Calculated properties

Within PBE+D4, Cs3RbH4 in Pm-3m is found to have an E_form of -0.3 eV/atom.
Within r2SCAN meta-GGA, rhombohedral silver metaantimonate in R-3c is found to have a net spin moment of 0.0 μ_B/atom.